Computed values

When TiMo3Mn2B4 [Amm2, no. 38] is calculated with r2SCAN meta-GGA, the unit cell volume is 213.0 Å³, the number of atoms in the cell is 20 and the volume per atom is 10.65 Å³.